DFT results

Task: estimate the r²SCAN + spin-orbit coupling result for Ag<sub>3</sub>CrO<sub>4</sub>F [No. 215] (remark: The undoped crystal's own electrons and holes change the coefficient by 10 μV/K or more up to 10¹⁸ per cm³ at 900 K, and the second set's often at heavier doping and lower temperature too. Those values hang on the gap, and on giving electrons and holes the same relaxation time. r2SCAN usually makes a gap too narrow. HSE06 gives these bands a gap of 2.45 eV).
Answer: intrinsic carrier density at 900 K 1.2e+17 per cm³

Task: estimate the r2SCAN result for Cu3SnS4 [I-42m] (remark: metallic, and in good metals electrons carry most of the heat).
Answer: bulk modulus divided by modulus of rigidity 2.74, longitudinal sound velocity 5.04 km/s, transverse sound velocity 2.50 km/s, average sound velocity 2.80 km/s, Debye temperature 312 K and lower limit of lattice thermal conductivity 0.78 W m⁻¹ K⁻¹

Q: What does r²SCAN+rVV10 give for AgPbMgCl<sub>5</sub> [No. 15]?
A: The E<sub>hull</sub> is 95 meV/atom, the cohesive energy (E<sub>coh</sub>) is 3.29 eV atom⁻¹, the crystal density is 4.14 g/cc and the formation energy with SOC is -1.418 eV atom⁻¹.

Q: What does r2SCAN give for RhInSn<sub>2</sub> [No. 63]?
A: The absorption cross section per unit volume of a small sphere in water from 400 to 700 nm is 11 μm²/μm³ and the absorption cross section per unit volume of a small sphere in water from 700 to 1350 nm is 3.6 μm²/μm³.

Task: estimate the r2SCAN result for Mg6Cu16Si7-type Zr<sub>6</sub>Ni<sub>16</sub>Ge<sub>7</sub>.
Answer: lattice vibrational free energy at 50 K 34 meV/atom, lattice vibrational free energy at 100 K 32 meV/atom, lattice vibrational free energy at 200 K 17 meV/atom, lattice vibrational free energy at 298 K -9 meV/atom, lattice vibrational free energy at 600 K -132 meV/atom and lattice vibrational free energy at 1000 K -353 meV/atom

Task: estimate the MACE-MPA-0 (machine-learned potential) result for TaFePt<sub>2</sub> [No. 139] (remark: without LO-TO splitting).
Answer: maximum zone-center phonon frequency (no LO-TO splitting) 203 cm^-1

Q: What does r²SCAN and r²SCAN+rVV10 give for AgAlSnTe<sub>4</sub> [No. 82] (remark: signs depend on the cell's orientation)?
A: The Pockels coefficient r<sub>41</sub> is -8.81 pm/V, the Pockels coefficient r<sub>63</sub> is -7.81 pm/V, the Pockels coefficient r<sub>51</sub> is 3.09 pm/V and the Pockels coefficient r<sub>13</sub> is 2.04 pm/V.

Q: What does r2SCAN give for Na<sub>3</sub>Y<sub>3</sub>IrO<sub>8</sub> [No. 166]?
A: The magnetic moment per atom is 0.00 μB per atom.

Task: estimate the r2SCAN result for Pd<sub>3</sub>GaBi<sub>2</sub> [No. 36].
Answer: imaginary part of the dielectric constant due to interband transitions at 3 eV 13 and imaginary part of the dielectric constant due to interband transitions at 5 eV 6.2

Task: estimate the r²SCAN+rVV10 result for Ac<sub>2</sub>RhBr [No. 166].
Answer: unscreened Drude plasma frequency ħω_p 2.05 eV, lowest unscreened intraband plasma energy over electric-field directions 0.69 eV, lowest plasmon excitation energy 4.87 eV, optical transparency window width ΔE above the plasmon 0.00 eV, α<sub>s</sub> (opaque sample) 56 % and fraction of daylight transmitted by a 10-nm-thick film 48 %

Q: What does r2SCAN give for SrMg<sub>2</sub>Ag [No. 63]?
A: The resistivity at 300 K with current parallel to a is 13 μΩ cm, the ρ<sub>b</sub>(300 K) is 25 μΩ cm and the ρ<sub>c</sub>(300 K) is 14 μΩ cm.

Q: What does HSE06 give for NaZnCrO<sub>4</sub> [No. 82]?
A: The size of the largest magnetic moment inside any chromium atomic sphere is 0.81 Bohr magnetons.

Q: What does r2SCAN give for Ag2CdSiSe4 [I-42m]?
A: The NLO coefficient d<sub>powder</sub> is 17.6 pm/V, the maximum SHG coefficient d for parallel pump and harmonic polarizations is 24.1 pm/V and the Miller's delta is 0.073 pm/V.

Q: What does r2SCAN give for Y<sub>3</sub>RhB<sub>7</sub> [No. 63]?
A: The CIELAB lightness L* is 70, the redness (a*) is 0.00, the CIE b* is -1 and the C* value in CIELAB color space is 1.

Task: estimate the r2SCAN result for EuMnCoP<sub>2</sub> [No. 119] (remark: doubtful: it relaxed to a cell whose proportions differ from the given one's by over 8%).
Answer: formation energy per atom -0.93 eV atom⁻¹

Q: What does r2SCAN give for GdBi<sub>2</sub>O<sub>4</sub>Br [No. 123] (T/K = 300)?
A: The v<sub>median</sub> of heat carriers along the axis of smallest κ is 1.2 km/s and the median τ<sub>ph</sub> (heat carriers, lowest-κ direction) is 49 ps.